{"formula": "W₂CrSe₄Te₂", "sg": "P3m1, No. 156", "case": "neutral selenium vacancy (V_{Se}) (site 3 of 4), calculated in a cell of 36 atoms", "xc": "PBEsol+DMFT", "maximum PM-phase persistent d-shell moment [Bohr magnetons]": 1.549, "highest instantaneous on-site magnetic moment of the d electrons [Bohr magnetons]": 2.615}
{"formula": "CaCl₂·H₂O", "sg": "Pnma, No. 62", "xc": "r2SCAN+rVV10", "average volume of calcium atoms by Bader partitioning [Å3]": 12.8, "average volume of oxygen atoms by Bader partitioning [Å3]": 15.1, "average volume of hydrogen atoms by Bader partitioning [Å3]": 2.0, "average volume of chlorine atoms by Bader partitioning [Å3]": 28.7}
{"formula": "BiSn₅Se₆", "sg": "P2₁/m, No. 11", "case": "(201) surface plane", "xc": "rev-vdW-DF2", "remark": "perhaps lowered by a distortion", "E_surf [J/m2]": 0.38}
{"formula": "Y₆CoZn", "sg": "I4/mmm, No. 139", "xc": "DFT-r2SCAN", "principal component of the electric field gradient at the cobalt site [×10²¹ V/m²]": 0.34, "electric field gradient asymmetry η at the cobalt nucleus": 0.46, "absolute value of the nuclear quadrupole coupling constant of cobalt [MHz]": 3.46, "position of the highest-frequency peak in the cobalt NQR spectrum [MHz]": 0.726, "principal component of the electric field gradient at the zinc site [×10²¹ V/m²]": 0.93, "electric field gradient asymmetry η at the zinc nucleus": 0.69}
{"formula": "Rb₂HgTeS", "sg": "P2₁/m, No. 11", "xc": "r2SCAN+rVV10", "elastic tensor component C11 [GPa]": 23.9, "elastic tensor component C12 [GPa]": 12.0, "elastic tensor component C13 [GPa]": 10.3, "elastic tensor component C22 [GPa]": 42.9, "elastic tensor component C23 [GPa]": 13.1, "elastic tensor component C33 [GPa]": 20.5}
{"formula": "NbB2", "sg": "P6/mmm", "case": "on the lattice of WB2", "xc": "DFT-r2SCAN", "mean nearest-neighbor separation [Å]": 1.961, "mean distance between the niobium site and the 12 closest atoms [Å]": 2.412}
{"formula": "C₅N₄", "sg": "R3c, No. 161", "case": "at a pressure of 1.5 GPa", "xc": "HSE06+D3", "lowest q = 0 optical phonon frequency ν_opt (minus sign if imaginary) [cm-1]": 67.42}
{"formula": "Ba₂NI", "sg": "R-3m, No. 166", "xc": "r2SCAN0", "calculated min. direct gap [eV]": 2.833}
{"formula": "KSb2", "sg": "C2/m", "xc": "r2SCAN + SOC", "remark": "The undoped crystal's own electrons and holes change the coefficient by 10 μV/K or more up to 10¹⁹ per cm³ at 600 K and up to 10²⁰ at 900 K, and the second set's often at heavier doping and lower temperature too. Those values, of which some even have their sign reversed, hang on the gap, and on giving electrons and holes the same relaxation time. r2SCAN usually makes a gap too narrow. HSE06 gives these bands a gap of 0.64 eV", "electrical conductivity divided by relaxation time (undoped, third-best conducting axis, 300 K) [×10¹⁸ per Ω m s]": 0.00015, "electrical conductivity divided by relaxation time (undoped, third-best conducting axis, 600 K) [×10¹⁸ per Ω m s]": 0.033, "electrical conductivity divided by relaxation time (undoped, third-best conducting axis, 900 K) [×10¹⁸ per Ω m s]": 0.24}
{"formula": "tugarinovite-structured WO₂(100)/Au(111) interface", "xc": "r2SCAN+rVV10", "work of separation [J/m2]": 1.26, "effective work of adhesion min(W_sep, 2γ_metal) [J/m2]": 1.26, "angle of contact [degrees]": 88, "interface spacing [Å]": 2.25}
{"formula": "MnSc₂Se₂S₂", "sg": "Cm, No. 8", "xc": "DFT-r2SCAN", "electron effective mass [m0]": 0.81}
{"formula": "amorphous Si48C22N21B9 at 2.613 g/cm³", "xc": "r2SCAN with HSE06's shift", "remark": "a learned potential made the glass; this method failed a lab check: refractive index", "optical constant n at 633 nm": 3.018}
{"formula": "LaCuAl3", "sg": "I4mm", "xc": "DFT-r2SCAN", "La 5d PDOS at E_F (states/eV/La atom)": 0.51, "La 4f PDOS at E_F (states/eV/La atom)": 0.054, "Cu 3d PDOS at E_F (states/eV/Cu atom)": 0.060, "Al 3p PDOS at E_F (states/eV/Al atom)": 0.19}
{"formula": "MoMnGaC", "sg": "P-3m1", "xc": "HSE12", "calculated band gap [eV]": 0.00}
{"formula": "YFe₄Al₈", "sg": "I4/mmm, No. 139", "case": "(110) surface plane, top layer a half-occupied layer of Fe, then 2 Al", "xc": "DFT-r2SCAN", "workfunction [eV]": 4.23}
{"formula": "ScMg₂", "sg": "Cmcm, No. 63", "xc": "DFT-r2SCAN", "lowest q = 0 optical phonon frequency ν_opt (minus sign if imaginary) [cm-1]": 124.6}
{"formula": "MgLaNi2Bi2", "sg": "P-3m1", "xc": "DFT (LDA)", "cell volume per atom [Å³/atom]": 20.5}
{"formula": "inverse spinel Mg2SnO4", "sg": "Imma", "case": "interstitial Mg, in the growth that favours it most", "xc": "r2SCAN with HSE06 band edges", "remark": "further charges may be stable", "midgap formation energy [eV]": 1.18}
{"formula": "Hg2Zn3CdS2Se4", "sg": "P1", "xc": "DFT-PBEsol", "remark": "doubtful: it relaxed to a cell whose proportions differ from the given one's by over 8%", "bulk modulus B [GPa]": 61}
{"formula": "amorphous aluminum-oxygen (40 at.% Al and 60 at.% O)", "case": "lithium on the aluminum site (Li_{Al}), mean across sites", "xc": "DFT-HSE06", "remark": "this method missed its lab check; a learned potential made the glass; only 1 of 6 sites gave a value", "vertical defect level above E_v, charge state 0 to -1 [eV]": 2.65, "vertical (Franck–Condon) 0 → -1 transition level below the CBM [eV]": 2.79}
{"formula": "TaCoP₂", "sg": "Pnma, No. 62", "xc": "DFT-r2SCAN", "average Bader charge of Ta [e]": 1.48, "average Bader charge of Co [e]": 0.10, "average Bader charge of P [e]": -0.79}
{"formula": "Sc₂ZnIn₂", "sg": "Amm2, No. 38", "xc": "DFT-r2SCAN", "real dielectric function ε_1(633 nm)": 2.5, "imaginary part of the relative permittivity at 633 nm": 17}
{"formula": "BaMg₅Ge₂", "sg": "Immm, No. 71", "xc": "DFT-r2SCAN", "volume-normalized absorption cross section of a small nanosphere in water (400–700 nm) [μm²/μm³]": 11, "volume-normalized absorption cross section of a small nanosphere in water (700–1350 nm) [μm²/μm³]": 4.0}
{"formula": "Ni₉Ga₂Te", "sg": "P4/mmm, No. 123", "xc": "DFT-r2SCAN", "maximum ρλ over the transport axes [×10⁻¹⁶ Ω m²]": 55.6, "degree of transport spin polarisation [%]": 59}
{"formula": "ordered Cs₃AuBr₁.₅Cl₀.₅", "sg": "C2/m, No. 12", "xc": "r2SCAN+rVV10 shifted to the HSE06 gap", "refractive index extrapolated to infinite wavelength": 1.79, "high-frequency dielectric constant ε_∞": 3.20, "real refractive index (589 nm)": 1.85, "long-wavelength refractive-index anisotropy": 0.003, "Δn(589 nm)": 0.008, "Abbe number V_d": 16}
{"formula": "perovskite BaZrS₃", "sg": "Pnma, No. 62", "xc": "r2SCAN+rVV10 and r2SCAN", "dimensionless Fröhlich coupling strength for electrons": 1.21, "polaron binding energy for electrons [meV]": 47, "polaron mass for electrons [m0]": 0.43, "effective longitudinal optical phonon frequency [meV]": 38}
{"formula": "SiS₂", "sg": "P2₁/c, No. 14", "case": "in the unit cell of GeS₂", "xc": "rVV10", "lowest q = 0 optical phonon frequency ν_opt (minus sign if imaginary) [cm-1]": 19.14}
{"formula": "VCr₂", "sg": "Fd-3m, No. 227", "xc": "RPA@r2SCAN", "heat of formation [eV/atom]": 0.07}
{"formula": "NbB/InAlP₂(001) interface", "xc": "DFT-r2SCAN", "interfacial energy γ [J/m2]": 1.15}
{"formula": "hexagonal La₂O₃", "sg": "P-3m1, No. 164", "case": "hydrogen interstitial next to hafnium on the lanthanum site (Hᵢ–Hf_{La})", "xc": "DFT-HSE06", "association energy for Hf_{La}[+1] + Hᵢ[+1] ⇌ (Hf_{La}–Hᵢ)[+2] (positive if bound) [eV]": 0.40, "association energy for Hf_{La}[+1] + Hᵢ[-1] ⇌ (Hf_{La}–Hᵢ)[0] (positive if bound) [eV]": 0.37}
{"formula": "C₁₂H₆Br₄", "sg": "C2/c, No. 15", "xc": "r2SCAN+rVV10", "DOS effective mass m_d* of the conduction band [m0]": 3.4, "N_c at 300 K [per cm³]": 1.5e+20, "energy distance from the lowest conduction band to the next [eV]": 0.28, "m_h* [m0]": 10, "effective hole mass for density of states calculations [m0]": 10, "effective density of states in the valence band at 300 K [per cm³]": 8.3e+20}
{"formula": "Ti₃Nb₃Au₂", "sg": "R32, No. 155", "xc": "DFT-r2SCAN", "volume-normalized absorption cross section of a small nanosphere in water (400–700 nm) [μm²/μm³]": 14, "volume-normalized absorption cross section of a small nanosphere in water (700–1350 nm) [μm²/μm³]": 2.9}